First-principles data

Crystal, Space group, Functional, Result
CsVS₂, C2/c, r²SCAN, cell volume (Z = 4) 486.6 Å³; volume per atom 30.41 Å³
Li₄SrS₂Br₂, P4/mmm, PBE+D3(BJ), cell volume 204.0 Å³; number of atoms in the cell 9
YSc₄N₅, P3̄m1, r²SCAN, cell volume 721.2 Å³; number of atoms in the cell 60
AlPGeS, P3m1, r2SCAN+D3(BJ), cell volume (4 atoms) 87.13 Å³
tin dioxide, P1, rigid-ion Morse (force field), cell volume (Z = 4) 383.3 Å³; volume per atom 31.94 Å³
B₂NSb, R3m, r²SCAN, cell volume (hexagonal axes) 292.4 Å³; number of atoms in the cell 24
CoAl5, P4/mmm, rMS-RPBEl, cell volume (Z = 1) 89.33 Å³
GeSi₇C₈, F4̄3m, GGA-PBEsol, cell volume 674.4 Å³; number of formula units Z 4
Ba₃Ga₂Ge₂, Immm, OFR2, cell volume 419.8 Å³; number of formula units Z 2
TaWNb₂P₄, Fmm2, r2SCAN+SOC, cell volume 496.4 Å³; number of formula units Z 4
strontium nitride, R3̄c, PET-MAD-S 1.6 (machine-learned potential), cell volume (hexagonal axes) 676.7 Å³; number of atoms in the cell 30; volume per atom 22.56 Å³
ordered Ga₀.₄Al₀.₆As, C2, PET-OMat-S (machine-learned potential), cell volume (20 atoms) 473.0 Å³; volume per atom 23.65 Å³
NaAcS2, R-3m, r²SCAN, "cell volume (hexagonal axes, Z = 3) 329.8 Å³"
HgGaTeI, P3m1, HSE06+D3(BJ), cell volume (Z = 1) 126.4 Å³; volume per atom 31.60 Å³
ZrPd7As2, I4/mmm, r²SCAN, cell volume (Z = 2) 330.0 Å³
MgZn2Te3, C2221, GGA-PBEsol, cell volume (Z = 4) 711.9 Å³; volume per atom 29.66 Å³
GaAlAs₂, R3̄m, GGA-PBEsol, cell volume (hexagonal axes) 222.2 Å³; number of formula units Z 3
K₂AgVS₄, Fddd, vdW-DF3-opt2, cell volume (Z = 8) 1601 Å³; volume per atom 25.02 Å³
MgAgGaSe3, Cm, PET-MAD-S 1.6 (machine-learned potential), cell volume 305.1 Å³; number of atoms in the cell 12
LiErSn, P63mc, GGA-PBE, cell volume 136.4 Å³; number of formula units Z 2
MnFeNi6, P4/mmm, PET-OMat-S (machine-learned potential), cell volume (Z = 1) 89.21 Å³; volume per atom 11.15 Å³
Cs₃Mg₂ZnSb₃, Pmmn, HSE06+D3, cell volume 585.5 Å³; number of atoms in the cell 18; volume per atom 32.53 Å³
InSbSTe₂, R3m, r2SCAN+D3(BJ), cell volume (hexagonal axes) 428.5 Å³; number of formula units Z 3
Zr4O7Te, Pmm2, PET-OMAD-S (machine-learned potential), cell volume (12 atoms) 168.8 Å³